First-principles data

formula  symmetry  theory  volume of the conventional unit cell (10 atoms) [Å³]
Al4ZnCu3La2  P-4m2  r2SCAN  189.8